Computed values

G₀W₀@r²SCAN predicts that 3C-CSi [F4̄3m] has a calculated E_g,dir − E_g (G0W0, no excitonic effects) of 3.45 eV.

G₀W₀@r²SCAN gives orthorhombic magnesium tungsten nitride Mg₃WN₄ [Pmn2₁] a calculated E_g,dir − E_g (G0W0, no excitonic effects) of 0.22 eV.